Computed values

formula; space group; system; method; Fe contact hyperfine field B_c [T]
Fe2Ga; I4/mmm; element: Fe; r2SCAN, contact part; 20.2